DFT results

Within DFT-PBEsol, K2MgH2F2(001) surface (space group I4/mmm, no. 139) (13.3 Å slab) is found to have a distance between the top and bottom atomic planes of the slab of 10.68 Å and a shortest interatomic distance d_min of 1.995 Å.

ordered Si2.5Ge1.5C(010) surface (space group Cm, no. 8) (5.3 Å slab) was studied in DFT-PBEsol (remark: doubtful: the cell's symmetry or starting geometry may have kept it from a lower structure), where its distance between the top and bottom atomic planes of the slab equals 4.749 Å.